First-principles data

Within r2SCAN, Sr2NiPd4Ga3 (P-4m2) is found to have an interband ε2 (3 eV) of 8.1 and an interband ε2 (5 eV) of 4.1.
CaLaPd<sub>2</sub>Pt<sub>6</sub>B<sub>2</sub> (P6/mmm, no. 191) was studied in r2SCAN, where its interband ε2 (0.5 eV) equals 87, its interband ε2 (0.75 eV) equals 45, its interband ε2 (1 eV) equals 37, its interband ε2 (1.25 eV) equals 39, its interband ε2 (1.5 eV) equals 19 and its interband ε2 (2 eV) equals 20.
Within r2SCAN, RhPt<sub>3</sub>In<sub>2</sub> (Pmc2<sub>1</sub>, no. 26) is found to have an interband ε2 (0.5 eV) of 77, an interband ε2 (0.75 eV) of 58, an interband ε2 (1 eV) of 52, an interband ε2 (1.25 eV) of 45, an interband ε2 (1.5 eV) of 34 and an interband ε2 (2 eV) of 23.
Within r2SCAN, HfZrIr (Pnma) is found to have an interband ε2 (3 eV) of 14 and an interband ε2 (5 eV) of 12.
Within r2SCAN, Ba<sub>3</sub>CaPd<sub>8</sub> (R3m, no. 160) is found to have an interband ε2 (0.5 eV) of 23, an interband ε2 (0.75 eV) of 20, an interband ε2 (1 eV) of 17, an interband ε2 (1.25 eV) of 21, an interband ε2 (1.5 eV) of 25 and an interband ε2 (2 eV) of 22.
Zr<sub>2</sub>Te<sub>3</sub> (C2/m, no. 12) was studied in r2SCAN+rVV10, where its interband ε2 (0.5 eV) equals 26, its interband ε2 (0.75 eV) equals 28, its interband ε2 (1 eV) equals 18, its interband ε2 (1.25 eV) equals 9.8, its interband ε2 (1.5 eV) equals 8.6 and its interband ε2 (2 eV) equals 7.8.
BaYPt (P4/nmm) was studied in r2SCAN, where its interband ε2 (0.5 eV) equals 23, its interband ε2 (0.75 eV) equals 16, its interband ε2 (1 eV) equals 24, its interband ε2 (1.25 eV) equals 27, its interband ε2 (1.5 eV) equals 20 and its interband ε2 (2 eV) equals 9.4.
ScPt<sub>2</sub>Zn<sub>3</sub> (P6/mmm, no. 191) was studied in r2SCAN, where its interband ε2 (0.5 eV) equals 41, its interband ε2 (0.75 eV) equals 19, its interband ε2 (1 eV) equals 18, its interband ε2 (1.25 eV) equals 20, its interband ε2 (1.5 eV) equals 13 and its interband ε2 (2 eV) equals 6.9.
Within r2SCAN, Ca2Pd7GaP3 (I-4m2) is found to have an interband ε2 (3 eV) of 9.0 and an interband ε2 (5 eV) of 5.7.
Within r2SCAN, La<sub>4</sub>PtGa<sub>3</sub> (Pmm2, no. 25) is found to have an interband ε2 (3 eV) of 9.4 and an interband ε2 (5 eV) of 7.6.
CuAu<sub>2</sub> (I4/mmm, no. 139) was studied in r2SCAN, where its interband ε2 (3 eV) equals 7.6 and its interband ε2 (5 eV) equals 4.9.
Within r2SCAN+rVV10, Ba<sub>3</sub>Pt<sub>2</sub>Sb<sub>4</sub> (C2/m, no. 12) is found to have an interband ε2 (3 eV) of 9.4 and an interband ε2 (5 eV) of 6.8.